Computed values

Within r2SCAN+rVV10, amorphous Hf42Ti24Si19Al15 oxide (remark: a learned potential made the glass) is found to have a harmonic heat capacity (500 K) of 0.495 J/(g K) and a harmonic heat capacity (600 K) of 0.517 J/(g K).
Within r2SCAN+rVV10, Se-Sb-Ge-S glass (30 at.% Sb, 7 at.% Ge and 7 at.% S, balance Se) (remark: a learned potential made the glass) is found to have a harmonic heat capacity (500 K) of 0.279 J/(g K) and a harmonic heat capacity (600 K) of 0.280 J/(g K).
Within r2SCAN+rVV10, Nb-La-Zr-O glass (cation ratio Nb:La:Zr = 35:34:31) (remark: a learned potential made the glass) is found to have a harmonic heat capacity (500 K) of 0.482 J/(g K) and a harmonic heat capacity (600 K) of 0.497 J/(g K).
Within r2SCAN+rVV10, Te-As-Se glass (25 at.% As and 18 at.% Se, balance Te) (remark: a learned potential made the glass) is found to have a harmonic heat capacity (500 K) of 0.233 J/(g K) and a harmonic heat capacity (600 K) of 0.234 J/(g K).
Co-B-Fe-Zr glass (15 at.% B, 10 at.% Fe and 5 at.% Zr, balance Co) was studied in DFT-r2SCAN (remark: a learned potential made the glass), where its harmonic heat capacity (100 K) equals 0.227 J/(g K), its harmonic heat capacity (150 K) equals 0.314 J/(g K), its harmonic heat capacity (200 K) equals 0.364 J/(g K), its harmonic heat capacity (250 K) equals 0.395 J/(g K), its harmonic heat capacity (300 K) equals 0.414 J/(g K) and its harmonic heat capacity (400 K) equals 0.437 J/(g K).
Within r2SCAN+rVV10, Ti-Nb-Ta-O glass (cation ratio Ti:Nb:Ta = 63:30:7) (remark: a learned potential made the glass) is found to have a harmonic heat capacity (100 K) of 0.203 J/(g K), a harmonic heat capacity (150 K) of 0.323 J/(g K), a harmonic heat capacity (200 K) of 0.419 J/(g K), a harmonic heat capacity (250 K) of 0.492 J/(g K), a harmonic heat capacity (300 K) of 0.546 J/(g K) and a harmonic heat capacity (400 K) of 0.616 J/(g K).
Zn-Si-W-O glass (cation ratio Zn:Si:W = 52:30:18) was studied in r2SCAN+rVV10 (remark: a learned potential made the glass), where its harmonic heat capacity (100 K) equals 0.209 J/(g K), its harmonic heat capacity (150 K) equals 0.298 J/(g K), its harmonic heat capacity (200 K) equals 0.365 J/(g K), its harmonic heat capacity (250 K) equals 0.417 J/(g K), its harmonic heat capacity (300 K) equals 0.459 J/(g K) and its harmonic heat capacity (400 K) equals 0.517 J/(g K).
amorphous Co71B24Mo5 was studied in DFT-r2SCAN (remark: a learned potential made the glass), where its harmonic heat capacity (500 K) equals 0.475 J/(g K) and its harmonic heat capacity (600 K) equals 0.484 J/(g K).
SiN0.111 glass (2.528 g/cc) was studied in r2SCAN+rVV10 (remark: a learned potential made the glass), where its harmonic heat capacity (500 K) equals 0.840 J/(g K) and its harmonic heat capacity (600 K) equals 0.866 J/(g K).
Within r2SCAN+rVV10, Si-B-O glass (cation ratio Si:B = 76:24) (remark: a learned potential made the glass) is found to have a harmonic heat capacity (100 K) of 0.271 J/(g K), a harmonic heat capacity (150 K) of 0.421 J/(g K), a harmonic heat capacity (200 K) of 0.550 J/(g K), a harmonic heat capacity (250 K) of 0.661 J/(g K), a harmonic heat capacity (300 K) of 0.757 J/(g K) and a harmonic heat capacity (400 K) of 0.906 J/(g K).
Ta-Zr-O glass (cation ratio Ta:Zr = 69:31) was studied in r2SCAN+rVV10 (remark: a learned potential made the glass), where its harmonic heat capacity (100 K) equals 0.137 J/(g K), its harmonic heat capacity (150 K) equals 0.204 J/(g K), its harmonic heat capacity (200 K) equals 0.256 J/(g K), its harmonic heat capacity (250 K) equals 0.295 J/(g K), its harmonic heat capacity (300 K) equals 0.325 J/(g K) and its harmonic heat capacity (400 K) equals 0.363 J/(g K).
Within DFT-r2SCAN, Fe-P-Sc-C glass (18 at.% P, 11 at.% Sc and 6 at.% C, balance Fe) (remark: a learned potential made the glass) is found to have a harmonic heat capacity (500 K) of 0.502 J/(g K) and a harmonic heat capacity (600 K) of 0.508 J/(g K).
Within r2SCAN+rVV10, amorphous Sn71Si29 oxide (remark: a learned potential made the glass) is found to have a harmonic heat capacity (500 K) of 0.516 J/(g K) and a harmonic heat capacity (600 K) of 0.539 J/(g K).
Se-Te-Si glass (31 at.% Te and 29 at.% Si, balance Se) was studied in r2SCAN+rVV10 (remark: a learned potential made the glass), where its harmonic heat capacity (100 K) equals 0.195 J/(g K), its harmonic heat capacity (150 K) equals 0.235 J/(g K), its harmonic heat capacity (200 K) equals 0.260 J/(g K), its harmonic heat capacity (250 K) equals 0.276 J/(g K), its harmonic heat capacity (300 K) equals 0.286 J/(g K) and its harmonic heat capacity (400 K) equals 0.297 J/(g K).
Within r2SCAN+rVV10, amorphous Al58Zr42 oxynitride with 47% N (remark: a learned potential made the glass) is found to have a harmonic heat capacity (500 K) of 0.682 J/(g K) and a harmonic heat capacity (600 K) of 0.712 J/(g K).
Within r2SCAN+rVV10, Hf-Al-O glass (cation ratio Hf:Al = 95:5) (remark: a learned potential made the glass) is found to have a harmonic heat capacity (100 K) of 0.116 J/(g K), a harmonic heat capacity (150 K) of 0.172 J/(g K), a harmonic heat capacity (200 K) of 0.217 J/(g K), a harmonic heat capacity (250 K) of 0.251 J/(g K), a harmonic heat capacity (300 K) of 0.276 J/(g K) and a harmonic heat capacity (400 K) of 0.308 J/(g K).